Computed values

r2SCAN+rVV10 predicts that C₉H₁₀Br₂N₂O₃ in P-1, no. 2 has a bulk modulus of 12 GPa.
r2SCAN+U predicts that Ni₃Fe₂(HPO₃)₄(SeO₃)₂·2H₂O in P-1, no. 2 has a bulk modulus of 50 GPa.